DFT results

formula & symmetry & functional & remark & result \\
\hline
Mn₃HgTe₄ & Pm & r2SCAN & not the ground state & magnetic moment 15.00 μB/formula unit \\
LuHfAsSe & R3m & r2SCAN & - & total magnetic moment 0.00 μB per formula unit \\
OsTeS & P213 & vdW-DF3-opt2 & - & total spin moment 0.00 μB per formula unit \\
In₂S & P6₃/mmc & r2SCAN & - & magnetic moment 0.00 μB/formula unit \\
Bi₂InCrO₆ & P2₁/c & r²SCAN+U & - & total spin moment 3.0 μB/formula unit \\
CuMoO₄ & Cmcm & PBEsol & other calculations of this phase find no net moment & net magnetic moment per formula unit 1.00 μB \\
MnN & F4̄3m & r2SCAN & - & magnetic moment 0.00 μB/formula unit \\
BaCa₂O₃ & P3̄m1 & r2SCAN & - & total magnetic moment 0.00 μB/formula unit \\
MgAlB₄ & P6/mmm & PBE & - & total magnetic moment 0.00 μB per formula unit \\
half-Heusler MnPtSb & - & PBEsol & - & magnetic moment 4.00 μB/formula unit \\
La₅TiBi₃ & P6₃/mcm & r²SCAN+rVV10 & - & total magnetic moment per formula unit 0.00 μB \\
Ta₄AlC₃ MAX phase & - & r2SCAN & - & magnetic moment 0.00 μB/formula unit \\
YMn₂GeSi & I4mm & rMS-RPBEl & other calculations of this phase find no net moment & net magnetic moment 4.26 μB/formula unit \\
Mn₃Sn & P6₃/mmc & PBE & other calculations of this phase find no net moment & total magnetic moment 5.06 μB per formula unit \\
LiCaCu₂Al₂ & Cmmm & PBEsol & - & total magnetic moment per formula unit 0.00 μB \\
In₂NiF₄ & I4/mmm & r2SCAN & not the ground state & net magnetic moment per formula unit 2.00 μB \\
CeSi & Pnma & RPBE & - & net magnetic moment 0.99 μB/formula unit \\
RbErO₂ & R3̄m & r²SCAN+SOC & other calculations of this phase find no net moment & total spin moment 2.95 μB per formula unit \\
NaSbF₆ & Fm3̄m & r2SCAN & - & total spin moment per formula unit 0.00 μB \\
Cu₂TiO₅ & P6₃/mmc & r2SCAN & - & magnetic moment 0.00 μB/formula unit \\
ZrTiCl₅F & I4mm & vdW-DF-C09 & not the ground state & magnetic moment 1.98 μB/formula unit \\
cubic antiperovskite Rb₃AuO & - & PBE & - & total magnetic moment per formula unit 0.00 μB \\
GdPtCuZn3 & R3m & r²SCAN+rVV10 & - & net magnetic moment 0.00 μB/formula unit \\
Ba2ZrMoO6 & Fm-3m & r2SCAN & another spin order may be lower & magnetic moment 2.0 μB/formula unit \\